Computed values

According to r²SCAN+rVV10, NaBaSbS3 [P21/c] has an energy above the convex hull of 0.0 meV per atom, a cohesive energy (E_coh) of 3.95 eV/atom, a ρ_calc of 3.88 g/cm3 and a formation energy with SOC of -1.379 eV/atom. At the r²SCAN+rVV10 level, C28H37N3O9 [#1] shows an energy above the convex hull of 162 meV per atom, a cohesive energy (E_coh) of 4.76 eV/atom and a ρ_calc of 1.47 g/cm3. At the r²SCAN level, Rb6PuO6 [R-3] shows an energy above the convex hull of 0.0 meV per atom, a cohesive energy (E_coh) of 3.81 eV/atom, a ρ_calc of 5.06 g/cm3 and a formation energy with SOC of -1.936 eV/atom. At the r²SCAN+rVV10 level, CeSeBr [P21/c] shows an energy above the convex hull of 12 meV per atom, a cohesive energy (E_coh) of 5.03 eV/atom and a ρ_calc of 5.26 g/cm3. Experimentally, Tl3PS4 (Pnma) has a density of 6.04 g/cm³ (K3PS4 type, X-ray density, X-ray diffraction). At the r²SCAN+rVV10 level, thallium tetrathiophosphate [#62] shows an energy above the convex hull of 0.0 meV per atom, a cohesive energy (E_coh) of 3.38 eV/atom, a ρ_calc of 6.06 g/cm3 and a formation energy with SOC of -0.456 eV/atom. According to r²SCAN+U+rVV10, nickel tetrafluoride [#12] has an energy above the convex hull of 140 meV per atom and a ρ_calc of 3.62 g/cm3. According to r²SCAN+U, ZnCoTi(PO4)3 [R3c] has an energy above the convex hull of 35 meV per atom and a ρ_calc of 3.53 g/cm3. According to r²SCAN+rVV10, Rb2CeAu2Se4 [#12] has an energy above the convex hull of 53 meV per atom, a cohesive energy (E_coh) of 3.87 eV/atom, a ρ_calc of 6.84 g/cm3 and a formation energy with SOC of -1.147 eV/atom. According to r²SCAN+U, Mn2InTaO6 [#146] has an energy above the convex hull of 21 meV per atom, a ρ_calc of 6.99 g/cm3 and a formation energy with SOC of -2.427 eV/atom. At the r²SCAN+rVV10 level, tantalum dioxybromide [#63] shows an energy above the convex hull of 0.0 meV per atom, a cohesive energy (E_coh) of 6.41 eV/atom, a ρ_calc of 7.11 g/cm3 and a formation energy with SOC of -2.524 eV/atom. At the r²SCAN+rVV10 level, potassium tetrachlorozincate [#62] shows an energy above the convex hull of 8 meV per atom, a cohesive energy (E_coh) of 3.21 eV/atom and a ρ_calc of 2.47 g/cm3. According to r²SCAN, FrNbO3 [#2] has an energy above the convex hull of 0.0 meV per atom, a ρ_calc of 6.09 g/cm3 and a formation energy with SOC of -2.691 eV/atom. At the r²SCAN level, Rb3AuSi4 [#59] shows an energy above the convex hull of 0.0 meV per atom, a cohesive energy (E_coh) of 3.25 eV/atom, a ρ_calc of 3.67 g/cm3 and a formation energy with SOC of -0.212 eV/atom. At the r²SCAN level, Er2HfS5 [#62] (remark: 4f levels left out) shows an energy above the convex hull of 25 meV per atom, a ρ_calc of 7.05 g/cm3 and a formation energy with SOC of -2.147 eV/atom. According to r²SCAN+rVV10, C7H16ClN3SSn [#2] has an energy above the convex hull of 181 meV per atom, a cohesive energy (E_coh) of 4.08 eV/atom, a ρ_calc of 1.85 g/cm3 and a formation energy with SOC of -0.167 eV/atom. At the r²SCAN level, La2AgCuO2S2 [P-4m2] shows an energy above the convex hull of 33 meV per atom, a cohesive energy (E_coh) of 5.49 eV/atom and a ρ_calc of 6.32 g/cm3. According to r²SCAN, RbGa3(SeO3)2F6 [#186] has an energy above the convex hull of 0.0 meV per atom, a cohesive energy (E_coh) of 4.15 eV/atom and a ρ_calc of 4.20 g/cm3. At the r²SCAN+rVV10 level, K2LiSbBr6 [#148] shows an energy above the convex hull of 30 meV per atom, a cohesive energy (E_coh) of 2.91 eV/atom, a ρ_calc of 3.68 g/cm3 and a formation energy with SOC of -1.393 eV/atom. According to r²SCAN, Sr3IrO6 [#14] has an energy above the convex hull of 14 meV per atom, a cohesive energy (E_coh) of 5.25 eV/atom, a ρ_calc of 6.23 g/cm3 and a formation energy with SOC of -2.300 eV/atom. At the r²SCAN+rVV10 level, KCaDyCl6 [#163] (remark: 4f levels left out) shows an energy above the convex hull of 23 meV per atom and a ρ_calc of 2.76 g/cm3. At the r²SCAN+rVV10 level, SrCaBr4 [#10] shows an energy above the convex hull of 35 meV per atom, a cohesive energy (E_coh) of 4.01 eV/atom and a ρ_calc of 3.62 g/cm3. Experiment gives Cs3Yb(SO4)3 (rhombohedral, R3c) a density of 4.05 g/cm³ (X-ray density). According to r²SCAN, Cs3Yb(SO4)3 [Cc] has an energy above the convex hull of 0.0 meV per atom, a cohesive energy (E_coh) of 4.60 eV/atom, a ρ_calc of 3.97 g/cm3 and a formation energy with SOC of -2.129 eV/atom. According to r²SCAN+U+rVV10, TlMnPuBr6 [#163] has an energy above the convex hull of 57 meV per atom, a ρ_calc of 5.25 g/cm3 and a formation energy with SOC of -1.422 eV/atom. At the r²SCAN+U level, Fr2Cu3SnF12 [#166] shows an energy above the convex hull of 0.0 meV per atom, a ρ_calc of 5.42 g/cm3 and a formation energy with SOC of -2.440 eV/atom.